- orthorhombic Ba₂MgP₂ [#72]: r²SCAN+rVV10 rms displacement along one axis at 0 K (Ba) 0.043 Å, rms displacement along one axis at 0 K (Mg) 0.057 Å, rms displacement along one axis at 0 K (P) 0.057 Å
- OsGa3 [P42/mnm]: DFT-r2SCAN rms displacement along one axis at 0 K (Os) 0.026 Å, rms displacement along one axis at 0 K (Ga) 0.043 Å
- rhombohedral RbPt₂S₃ [#166]: DFT-r2SCAN rms displacement along one axis at 0 K (Rb) 0.060 Å, rms displacement along one axis at 0 K (Pt) 0.032 Å, rms displacement along one axis at 0 K (S) 0.048 Å
- gamma-Na₂BeF₄: DFT-r2SCAN rms displacement along one axis at 0 K (Na) 0.066 Å, rms displacement along one axis at 0 K (Be) 0.063 Å, rms displacement along one axis at 0 K (F) 0.066 Å
- orthorhombic IrIn₃ [#62]: DFT-r2SCAN rms displacement along one axis at 0 K (Ir) 0.031 Å, rms displacement along one axis at 0 K (In) 0.040 Å
- cubic Cu₁₃Ge₃WS₁₆ [#218]: DFT-r2SCAN rms displacement along one axis at 0 K (Cu) 0.051 Å, rms displacement along one axis at 0 K (Ge) 0.040 Å, rms displacement along one axis at 0 K (W) 0.029 Å, rms displacement along one axis at 0 K (S) 0.049 Å
- Na2CoS2 [Ibam]: DFT-r2SCAN rms displacement along one axis at 0 K (Na) 0.075 Å, rms displacement along one axis at 0 K (Co) 0.049 Å, rms displacement along one axis at 0 K (S) 0.058 Å
- trigonal Bi₂Sn₂Se₅ [#164]: r²SCAN+rVV10 rms displacement along one axis at 0 K (Bi) 0.038 Å, rms displacement along one axis at 0 K (Sn) 0.045 Å, rms displacement along one axis at 0 K (Se) 0.046 Å
- double perovskite Sr₂LuIrO₆: DFT-r2SCAN rms displacement along one axis at 0 K (Sr) 0.042 Å, rms displacement along one axis at 0 K (Lu) 0.028 Å, rms displacement along one axis at 0 K (Ir) 0.025 Å, rms displacement along one axis at 0 K (O) 0.059 Å
- CaCrO(PO4) [C2/c]: r²SCAN+U rms displacement along one axis at 0 K (Ca) 0.053 Å, rms displacement along one axis at 0 K (Cr) 0.037 Å, rms displacement along one axis at 0 K (P) 0.038 Å, rms displacement along one axis at 0 K (O) 0.055 Å
- triclinic NbS₂Br₂ [#2]: r²SCAN+rVV10 rms displacement along one axis at 0 K (Nb) 0.036 Å, rms displacement along one axis at 0 K (S) 0.053 Å, rms displacement along one axis at 0 K (Br) 0.046 Å
- cubic Si₇C [#215]: DFT-r2SCAN rms displacement along one axis at 0 K (Si) 0.047 Å, rms displacement along one axis at 0 K (C) 0.056 Å
- Na2MnGe2Se6 [I4/mcm]: r²SCAN+rVV10 rms displacement along one axis at 0 K (Na) 0.092 Å, rms displacement along one axis at 0 K (Mn) 0.055 Å, rms displacement along one axis at 0 K (Ge) 0.044 Å, rms displacement along one axis at 0 K (Se) 0.049 Å
- orthorhombic Nb₁₄S₅ [#62]: DFT-r2SCAN rms displacement along one axis at 0 K (Nb) 0.034 Å, rms displacement along one axis at 0 K (S) 0.044 Å
- CsCl-type LaHg: DFT-r2SCAN rms displacement along one axis at 0 K (La) 0.044 Å, rms displacement along one axis at 0 K (Hg) 0.046 Å
- rhombohedral Ca₂Pt₃O₈ [#166]: DFT-r2SCAN rms displacement along one axis at 0 K (Ca) 0.045 Å, rms displacement along one axis at 0 K (Pt) 0.026 Å, rms displacement along one axis at 0 K (O) 0.051 Å
- hexagonal Gd₃AlVS₇ [#173]: DFT-r2SCAN rms displacement along one axis at 0 K (Gd) 0.036 Å, rms displacement along one axis at 0 K (Al) 0.050 Å, rms displacement along one axis at 0 K (V) 0.043 Å, rms displacement along one axis at 0 K (S) 0.050 Å